Computed values

According to r2SCAN, quasi-harmonic to first order, at constant pressure, with the electrons' part, if any, Ca₂LaSbO₆ in Pc, No. 7 has a r2SCAN isobaric heat capacity at 300 K of 202 J/(mol K). At the PBEsol level, cubic trilithium antimonide (Li3Sb) shows a lowest zone-center optical phonon frequency (negative if imaginary) of 178.6 cm^-1, a mean coefficient of linear thermal expansion at T = 300 K of 32.09 ppm/K, a Grüneisen constant γ at 300 K of 1.535, a Cp (300 K) of 91.52 J/(mol K) and an entropy at 298.15 K of 107.88 J/(mol K).